Calculated properties

r²SCAN predicts that Hf2NbPt [P4/mmm] has a quadrupole coupling size (Nb) of 70.5 MHz and a highest NQR line (Nb) of 11.8 MHz.
r²SCAN predicts that hexagonal ZnAu3Cu3 [P6_3/m, #176] has a quadrupole coupling size (Zn) of 2.20 MHz and a highest NQR line (Zn) of 0.661 MHz.
r2SCAN+rVV10 predicts that orthorhombic PdCa3Sr [Pmn2_1, #31] has a quadrupole coupling size (Pd) of 34.0 MHz and a highest NQR line (Pd) of 10.2 MHz.
r²SCAN gives tetragonal MoPaRb2O6 [I4/mmm, #139] a quadrupole coupling size (Mo) of 2.57 MHz and a highest NQR line (Mo) of 0.771 MHz.
r2SCAN+rVV10 gives CsBaVTe4 [P21/m] a quadrupole coupling size (Ba) of 35.2 MHz, a highest NQR line (Ba) of 18.2 MHz, a field gradient Vzz (V) of -1.57 ×10²¹ V/m², a field gradient's asymmetry (V) of 0.11, a quadrupole coupling size (V) of 1.98 MHz and a highest NQR line (V) of 0.424 MHz.
r²SCAN predicts that Cu2ZnInS4 [I-42m] has a quadrupole coupling size (Zn) of 2.58 MHz, a highest NQR line (Zn) of 0.775 MHz, a field gradient Vzz (In) of 0.03 ×10²¹ V/m², a field gradient Vzz (S) of 4.30 ×10²¹ V/m², a field gradient's asymmetry (S) of 0.35 and a quadrupole coupling size (S) of 7.22 MHz.
r²SCAN predicts that tetragonal Al8Mn4Sc [I4/mmm, #139] has a quadrupole coupling size (Mn) of 26.1 MHz and a highest NQR line (Mn) of 7.82 MHz.
r2SCAN+U predicts that tetragonal NbPtNiO6 [P4_2nm, #102] has a quadrupole coupling size (Nb) of 21.3 MHz and a highest NQR line (Nb) of 3.32 MHz.
r²SCAN predicts that Ti2MnCo3 [Cmmm] has a quadrupole coupling size (Mn) of 4.88 MHz and a highest NQR line (Mn) of 1.35 MHz.
r²SCAN gives tetragonal niobium digermanide [I4/mmm, #139] a quadrupole coupling size (Ge) of 2.44 MHz and a highest NQR line (Ge) of 0.407 MHz.
r2SCAN+rVV10 gives orthorhombic Rb5AsSe4Cl2 [Amm2, #38] a quadrupole coupling size (Cl) of 2.92 MHz and a highest NQR line (Cl) of 1.54 MHz.
r2SCAN+U predicts that Sr2NbMoO6 [P21/c] has a quadrupole coupling size (Nb) of 4.31 MHz, a highest NQR line (Nb) of 0.680 MHz, a field gradient Vzz (Mo) of 0.52 ×10²¹ V/m², a field gradient's asymmetry (Mo) of 0.08, a quadrupole coupling size (Mo) of 0.275 MHz and a highest NQR line (Mo) of 0.082 MHz.
r2SCAN+rVV10 gives monoclinic LaLiRbBr5 [C2/c, #15] a quadrupole coupling size (Li) of 0.027 MHz, a highest NQR line (Li) of 0.015 MHz, a field gradient Vzz (La) of 4.68 ×10²¹ V/m², a field gradient's asymmetry (La) of 0.64, a quadrupole coupling size (La) of 23.3 MHz and a highest NQR line (La) of 4.77 MHz.
r²SCAN predicts that orthorhombic AlGa2Au3 [Pmmn, #59] has a quadrupole coupling size (Al) of 10.8 MHz and a highest NQR line (Al) of 3.23 MHz.
r2SCAN+rVV10 gives Cs2CuICl6 [I4/mmm] a quadrupole coupling size (Cu) of 49.0 MHz, a highest NQR line (Cu) of 24.5 MHz, a field gradient Vzz (I) of 149 ×10²¹ V/m², a field gradient's asymmetry (I) of 0.00, a quadrupole coupling size (I) of 2485 MHz and a highest NQR line (I) of 746 MHz.
r²SCAN predicts that tetragonal InZn4Ca2Ge3 [P-4m2, #115] has a quadrupole coupling size (In) of 278 MHz and a highest NQR line (In) of 46.3 MHz.
r²SCAN predicts that monoclinic Ag2SrSiSe2S2 [C2, #5] has a quadrupole coupling size (S) of 16.0 MHz and a highest NQR line (S) of 8.62 MHz.
r²SCAN predicts that low gallium albite (GaNaSi3O8) has a quadrupole coupling size (Ga) of 12.2 MHz and a highest NQR line (Ga) of 6.95 MHz.
r²SCAN gives Ca2Pd3Ga4Al [P-4m2] a quadrupole coupling size (Al) of 2.30 MHz and a highest NQR line (Al) of 0.690 MHz.
r²SCAN predicts that rhombohedral Sn2Ag2LaCa2 [R-3m, #166] has a quadrupole coupling size (La) of 6.89 MHz, a highest NQR line (La) of 1.48 MHz, a field gradient Vzz (Ag) of 10.0 ×10²¹ V/m², a field gradient's asymmetry (Ag) of 0.00, a field gradient Vzz (Sn) of -1.31 ×10²¹ V/m² and a field gradient's asymmetry (Sn) of 0.00.
r2SCAN+U predicts that monoclinic VSb2F8 [C2/c, #15] has a quadrupole coupling size (Sb) of 475 MHz and a highest NQR line (Sb) of 142 MHz.
r²SCAN predicts that LiBaAlAs2 [C2/m] has a quadrupole coupling size (Ba) of 35.5 MHz, a highest NQR line (Ba) of 20.1 MHz, a field gradient Vzz (Al) of -0.77 ×10²¹ V/m², a field gradient's asymmetry (Al) of 0.04, a quadrupole coupling size (Al) of 2.72 MHz and a highest NQR line (Al) of 0.816 MHz.
r²SCAN predicts that orthorhombic GaZn2Hf2 [Cmmm, #65] has a quadrupole coupling size (Zn) of 9.61 MHz, a highest NQR line (Zn) of 2.55 MHz, a field gradient Vzz (Ga) of -6.06 ×10²¹ V/m², a field gradient's asymmetry (Ga) of 0.99, a quadrupole coupling size (Ga) of 25.0 MHz and a highest NQR line (Ga) of 14.4 MHz.
r²SCAN gives hexagonal Cu3Sc3Ge2Si [P-62m, #189] a quadrupole coupling size (Cu) of 0.660 MHz, a highest NQR line (Cu) of 0.359 MHz, a field gradient Vzz (Ge) of -6.80 ×10²¹ V/m², a field gradient's asymmetry (Ge) of 0.00, a quadrupole coupling size (Ge) of 32.2 MHz and a highest NQR line (Ge) of 5.37 MHz.